Simulation summary

[r²SCAN with HSE06 band edges] T-yttrium tantalate [I4_1/a, #88], antisite Y on the Ta sublattice (remark: further charges may be stable): number of unpaired electrons in the 0 charge state = 0.00, number of unpaired electrons in the -1 charge state = 1, number of unpaired electrons in the -2 charge state = 0.00
[LAK] Mg4O7Zn3 [R-3m, #166]: direction-averaged hole mass m_h (harmonic mean) = 1.291 m0
[r²SCAN+rVV10] C6H5O7PSSn2 [P-1, #2]: shear modulus μ = 9.5 GPa, Young modulus = 25.2 GPa, Poisson's ratio ν = 0.32, D_calc = 2.97 g/cm³, bulk modulus B = 15.0 GPa, universal elastic anisotropy index = 10
[r²SCAN+rVV10 with HSE06 band edges] antifluorite potassium hexachloroplatinate, O dopant on a Cl site, host decomposition products as atomic reservoirs: formation energy E_f of the defect with charge 0 for a Fermi level at the top of the valence band = 1.73 eV, formation energy E_f of the defect with charge -1 for a Fermi level at the top of the valence band = 4.57 eV